crystal & space group & functional & r2SCAN BTE coherent share of κ$_{lat}$ at 300 K [%] & κ$_L$,max/κ$_L$,min at 300 K (r2SCAN, BTE) & lattice thermal conductivity along the least conductive direction at 300 K (BTE, r2SCAN) [W/mK] & ⟨Γ/ω⟩ (phonon BTE, r2SCAN, 300 K) [%] & lattice thermal conductivity along the most conductive direction at 300 K (BTE, r2SCAN) [W/mK] & phonon mean free path at 50% cumulative lattice thermal conductivity at 300 K (BTE, r2SCAN) [nm] \\
\hline
zircon-type lutetium orthovanadate & I4$_1$/amd, no. 141 & DFT-r2SCAN & 5 & 1.21 & 6.41 & 2.3 & 7.76 & 27.8 \\
spinel Lu$_2$CdS$_4$ & - & DFT-r2SCAN & 3 & 1.00 & 7.35 & 1.6 & 7.35 & 160.9 \\